Simulation summary

Formula, Space group, Theory, Remark, Magnetic moment per formula unit [μB]
PdRu₆Sn₄, P3m1, DFT (LDA), -, 0.00
Ti3CN, P3m1, DFT (r2SCAN), the magnetic order is undecided, 0.00
Ba₂BeAs₂, Pnnm, DFT (r2SCAN), -, 0.00
CaAgBi, P6₃/mmc, DFT (r2SCAN), -, 0.00
TaNb₂Te₆, C2/m, optB86b-vdW, -, 0.00
BiGa₃S₆, R3, DFT (r2SCAN), -, 0.00
TlPdBr₃, Cmcm, r2SCAN+rVV10, -, 0.00
TiNbB₄, P6/mmm, DFT (r2SCAN), -, 0.00
CoAuNi, I4mm, hybrid DFT (HSE06), doubtful: the cell isn't fully relaxed; another spin order may be lower, 3.01
Co4Ni15Pt, P4/mmm, DFT (r2SCAN), -, 19.38
MnAu₅, Cmmm, vdW-DF-C09, other calculations of this phase find no net moment, 4.35
YPd₂Bi, Fm-3m, DFT-PBEsol, -, 0.00